{"compound": "LiBiUS4", "space_group": "Imma, no. 74", "method": "r2SCAN+rVV10", "net magnetic moment μ [μB/atom]": 0.00}
{"compound": "GeAsSe", "space_group": "Pnna, no. 52", "system": "+4.5% uniaxial strain along [100]", "method": "r2SCAN+D3(BJ)", "distance from Se to its farthest first-shell neighbor [Å]": 2.385, "average strain perpendicular to the loading direction [%]": -1.728}
{"compound": "Ga4GeSb2Te", "space_group": "I-4, no. 82", "system": "carriers: electrons", "method": "HSE06 with spin-orbit coupling where it matters, over all directions", "conduction-band effective mass [mₑ]": 0.07}
{"compound": "Cu2PtS4", "space_group": "Imma, no. 74", "method": "r²SCAN", "3d-projected electron count per Cu site in the occupied bands": 9.5, "occupied Cu 3d band center relative to the Fermi level [eV]": -2.78, "5d-projected electron count per Pt site in the occupied bands": 8.2, "occupied Pt 5d band center relative to the Fermi level [eV]": -4.43, "3p-projected electron count per S site in the occupied bands": 4.6, "occupied S 3p band center relative to the Fermi level [eV]": -3.78}